Simulation summary

At the rMS-RPBEl level, HgZnTe2 (Pna21) shows a calculated minimum direct energy gap of 0.263 eV. At the r2SCAN+U level, MnZrO4 (P2/c) shows a valence-band separation E_v1 − E_v2 within the VBM spin channel of 0.04 eV. According to r²SCAN, TbPaMoO6 (P4_2nm) has an ab-plane hole mass of 12 m_e and a hole effective mass along c of 10 m_e. According to GGA-PBEsol, MgSnS2 (P4/nmm) (remark: doubtful) has an onset of the high-absorption region (α ≥ 10/μm) of 1.439 eV and an optical extinction coefficient at a wavelength of 589 nm of 0.977. According to r²SCAN, Gd2GeO5 (P21/c) has a bulk modulus K of 113 GPa. According to r2SCAN+rVV10, In4SbTe3 (I4/mmm) has a Bader volume averaged over In sites of 22.7 Å^3, a Bader volume averaged over Sb sites of 34.2 Å^3 and a Bader volume averaged over Te sites of 35.8 Å^3. At the r2SCAN+rVV10 with HSE06 band edges level, Sr-terminated SrSnO3 (010) with a Re (0001) overlayer shows an electron Schottky barrier of 0.0365 eV. According to r²SCAN, LaRu2Zn2B (P4/mmm) has an EFG V_zz (B) of 1.65 ×10²¹ V/m², an asymmetry parameter of the electric field gradient at B of 0.00, a magnitude of C_Q(B) of 1.62 MHz and a highest pure quadrupole resonance frequency of boron of 0.808 MHz. At the r²SCAN level, CaLaGa (Cmcm) shows a μ_0M of 0.013 T and a spin polarisation at the Fermi level of 65 %. At the r²SCAN level, YBi2O4At (P4/mmm) shows a calculated smallest direct band-gap energy E_g,dir of 1.50 eV, a calculated band gap in the presence of spin-orbit coupling of 0.38 eV and a calculated SOC-corrected minimum direct gap of 0.38 eV. According to r2SCAN+rVV10, C9H10F6O5 (P21) has a m_e* (DOS) of 17 m_e, a N_c at 300 K of 1.7e+21 per cm³, an E_CB2 − E_CB1 of 0.00 eV, an effective mass of holes of 12 m_e, a m_h* (DOS) of 8.3 m_e and a N_V (300 K) of 6e+20 per cm³. At the r2SCAN+rVV10 level, CrSiTeO7 (P1) shows a largest atom-resolved magnetic moment of 2.28 Bohr magnetons, a μ_0M of 0.00 T and an E(lowest non-FM order) − E(FM) of -165 meV per magnetic atom. According to r²SCAN, the (10-14) facet of Co10Ge3O16 (R-3m) (remark: may be polar) has a γ_surf of 1.1 J m⁻². At the r²SCAN level, Sr2PbGe2 (Cmmm) shows a Sr-4d N(E_F) per eV per Sr atom of 0.27, a Pb-6s N(E_F) per eV per Pb atom of 0.053, a Pb-6p N(E_F) per eV per Pb atom of 0.47, a Ge-4s N(E_F) per eV per Ge atom of 0.019 and a Ge-4p N(E_F) per eV per Ge atom of 0.24. According to HSE06 with spin–orbit coupling, electron carriers in Heusler Ru2VGa has a thermopower at 600 K for a doping level of 1e+18 cm⁻³ of -9 uV/K, a thermopower at 600 K for a doping level of 1e+19 cm⁻³ of -26 uV/K, a thermopower at 600 K for a doping level of 1e+20 cm⁻³ of -116 uV/K and a thermopower at 600 K for a doping level of 1e+21 cm⁻³ of -58 uV/K. According to r2SCAN+rVV10, Gd6IrCl10 (P-1) has a d_NN(Gd–Ir) of 2.64 Å and a d_NN(Gd–Cl) of 2.67 Å.